First-principles data

Formula & Symmetry & Method & Remark & Net magnetic moment [μB/formula unit] \\
\hline
MnIr$_3$Al$_2$ & No. 164 & r2SCAN & other calculations of this phase find no net moment & 4.25 \\
Sc$_6$Fe$_2$Pt & No. 71 & r2SCAN & - & 0.00 \\